Formula & Space group & System & Theory & Result \\
\hline
KP2HS6 & C2/c, monoclinic & - & HSE06 hybrid DFT & calculated direct gap E_g^dir 3.34 eV; calculated band-gap energy (incl. SOC) 3.24 eV \\
SnZn2Ir4Zr & P4/mmm, tetragonal & - & r2SCAN meta-GGA & V_zz(Zr) -2.11 ×10²¹ V/m²; electric field gradient asymmetry η at the zirconium nucleus 0.00; size of the Zr NMR quadrupolar coupling C_Q 8.96 MHz; position of the highest-frequency peak in the zirconium NQR spectrum 2.69 MHz; V_zz(Sn) -2.42 ×10²¹ V/m²; electric field gradient asymmetry η at the tin nucleus 0.00 \\
Co2YSiAs & I4mm, tetragonal & lattice fixed to that of YCo2SiP & r2SCAN meta-GGA & lowest optical phonon frequency at Γ (imaginary shown as negative) 176.7 cm⁻¹ \\
MnRbSbI6 & P312, trigonal & - & r2SCAN+U+rVV10 & CBM effective mass 1.20 m₀ \\
AlGaCu2Sr2O7 & Ima2, orthorhombic & - & r2SCAN+U & mean Bader atomic volume of strontium 16.3 Å³; mean Bader atomic volume of copper 9.7 Å³; mean Bader atomic volume of gallium 9.7 Å³; mean Bader atomic volume of aluminum 3.6 Å³; mean Bader atomic volume of oxygen 13.6 Å³ \\
SnZrBa2O6 & Fm-3m, cubic & - & G0W0+BSE & binding energy E_bind of the lowest momentum-direct exciton 0.683 eV; BSE refractive index at 589 nm 2.031 \\
AlAs(110) with a cubic ZrO2(110) overlayer & - & - & r2SCAN+rVV10 with HSE06 band edges & valence band lineup (ZrO2 measured from AlAs) -3.15 eV; conduction band lineup (ZrO2 measured from AlAs) -0.13 eV \\
Cr2ErSi2 & I4/mmm, tetragonal & - & r2SCAN meta-GGA & interband ε_2 at 3 eV 19; interband ε_2 at 5 eV 7.3 \\